compound & space group & theory & result \\
\hline
La₃Tl₄Sn₂ & C2/m & PET-OMat-S (machine-learned potential) & volume of the conventional unit cell (18 atoms) 562.4 Å³ \\
TiRh3 & Pm-3m & r2SCAN meta-GGA & volume of the conventional unit cell (4 atoms) 55.76 Å³ \\
ZrNiAuSi₂ & I4̄m2 & DFT-LDA & volume of the conventional unit cell (10 atoms) 148.0 Å³ \\
HfNbO4 & I41/a & CHGNet 0.3.0 (machine-learned potential) & volume of the conventional unit cell 269.0 Å³; number of formula units Z 4; volume per atom 11.21 Å³ \\
SrCu₂O₂ & I4₁/amd & r2SCAN meta-GGA & volume of the conventional unit cell (Z = 4) 293.0 Å³ \\
fcc Ni & - & revPBE & volume of the conventional unit cell (4 atoms) 44.43 Å³; volume per atom 11.11 Å³ \\
KBiF₆ & Fm3̄m & r2SCAN meta-GGA & volume of the conventional unit cell 793.6 Å³; number of formula units Z 4 \\
Pt₅In & Cmmm & DFT (PBEsol) & volume of the conventional unit cell (Z = 2) 187.5 Å³; volume per atom 15.62 Å³ \\